DFT results

Within DFT (PBEsol), Zr4VCrN6 (space group #12) (remark: another spin order may be lower) is found to have a net magnetic moment of 0.74 μB/formula unit.